Calculated properties

We ran r2SCAN on IrRh₂Sr₂ (space group Immm) and found that its density of states at the Fermi level is 0.55 per eV per atom.
We ran r2SCAN+rVV10 on RbCaInCl6 (space group P-31c) and found that its average QTAIM atomic volume of Rb is 29.0 Å³, its average QTAIM atomic volume of Ca is 13.2 Å³, its average QTAIM atomic volume of In is 13.6 Å³ and its average QTAIM atomic volume of Cl is 35.2 Å³.
When IrPb₆Pd₂ (space group I4/mcm) is calculated with r2SCAN, the net magnetization is 0.00 μ_B/atom.
We ran r2SCAN on IrNaSi₂ (space group Cmcm) and found that its volume per atom is 17.8 Å3/atom.